Simulation summary

crystal & system & theory & median free path (heat carriers) [nm] & median speed (heat carriers) [km/s] & median lifetime (heat carriers) [ps] \\
\hline
Ho-211 (BaCuHo2O5) & 300 K & r²SCAN & 57 & 2.6 & 18 \\